Compound & Symmetry & Method & Remark & Result \\
\hline
MgP2TiS6 & No. 5 & PBE+D3(BJ) & not the ground state & unit-cell volume 390.9 Å³; number of formula units Z 2; volume per atom 19.54 Å³ \\
Cr2Ba3O8 & No. 166 & GGA-PBE & - & unit-cell volume (hexagonal axes) 632.6 Å³; number of atoms in the cell 39 \\
ZnCrZr2 & No. 123 & r²SCAN & - & unit-cell volume 70.77 Å³; number of formula units Z 1; volume per atom 17.69 Å³ \\
Sn3PbS4 & No. 65 & GGA-PBEsol & - & unit-cell volume (16 atoms) 386.1 Å³ \\
cubic antiperovskite SnBa3O & - & LDA & - & unit-cell volume (Z = 1) 153.5 Å³ \\
SnGe2Te3 & No. 123 & GGA-PBEsol & - & unit-cell volume 332.2 Å³; number of atoms in the cell 12 \\
zircon-type VHoO4 & - & BLYP & - & unit-cell volume (24 atoms) 331.7 Å³ \\
CsAlBiH & P3m1 & r²SCAN & - & unit-cell volume (Z = 1) 121.8 Å³ \\
Sn2ZnCdNa4 & No. 12 & MACE-MPA-0 (machine-learned potential) & - & unit-cell volume (16 atoms) 447.4 Å³; volume per atom 27.96 Å³ \\
Ag2BeGeSe4 & No. 42 & r²SCAN & - & unit-cell volume (Z = 4) 737.5 Å³ \\
AgErTe2 & No. 113 & r²SCAN+rVV10 & - & unit-cell volume 229.2 Å³; number of atoms in the cell 8; volume per atom 28.65 Å³ \\
CuPt3B & No. 167 & r²SCAN & - & unit-cell volume (hexagonal axes, Z = 6) 406.5 Å³ \\
CdSr2Br6 & No. 166 & r²SCAN & - & unit-cell volume (hexagonal axes, 27 atoms) 960.7 Å³ \\
TiSb & No. 216 & GGA-PBE & - & unit-cell volume 245.0 Å³; number of formula units Z 4 \\
Bi2SrS4 & No. 166 & LDA & - & unit-cell volume (hexagonal axes) 527.6 Å³; number of atoms in the cell 21 \\
Na7C8S3 & Pmm2 & r²SCAN & - & unit-cell volume 309.8 Å³; number of formula units Z 1 \\
Al5HfTaTi & No. 123 & r²SCAN-L & - & unit-cell volume (Z = 1) 132.2 Å³; volume per atom 16.52 Å³ \\
TlAlCu2Se4 & No. 82 & r²SCAN & - & unit-cell volume (Z = 2) 377.5 Å³ \\
Ti3CN2 & Immm & GGA-PBEsol & - & unit-cell volume (Z = 2) 113.8 Å³ \\
α-Ti & P63/mmc & PET-MAD-S 1.6 (machine-learned potential) & - & unit-cell volume 34.89 Å³; number of atoms in the cell 2 \\
AlGa3P3As & No. 38 & SevenNet-0 (machine-learned potential) & - & unit-cell volume 344.7 Å³; number of formula units Z 2 \\
MgMnPF & P4/nmm & r²SCAN & - & unit-cell volume (8 atoms) 112.2 Å³ \\
Hg2Zr3Hf & No. 99 & HISS & - & unit-cell volume 133.3 Å³; number of formula units Z 1; volume per atom 22.21 Å³ \\
ZnAl2CGe & P3m1 & GGA-PBE & - & unit-cell volume 85.13 Å³; number of atoms in the cell 5 \\